Computed values

With HSE06 with spin–orbit coupling, we obtain for n-type conduction in Hf<sub>3</sub>TiO<sub>8</sub> (P-1) (remark: The electrons are so heavy that they may hop rather than move in bands, which the calculation assumes) a Seebeck coefficient (1e+18 cm⁻³ doping, 300 K) of -765 μV K⁻¹, a Seebeck coefficient (1e+19 cm⁻³ doping, 300 K) of -566 μV K⁻¹, a Seebeck coefficient (1e+20 cm⁻³ doping, 300 K) of -368 μV K⁻¹ and a Seebeck coefficient (1e+21 cm⁻³ doping, 300 K) of -169 μV K⁻¹.
Calculations on Ba<sub>3</sub>CuTc<sub>2</sub>O<sub>9</sub> (C2/m) with HSE06 yield a max. abs. magnetic moment per Tc atom (within atomic spheres) of 1.00 Bohr magnetons, a max. abs. magnetic moment per Cu atom (within atomic spheres) of 0.78 Bohr magnetons and a max. abs. magnetic moment per O atom (within atomic spheres) of 0.18 Bohr magnetons.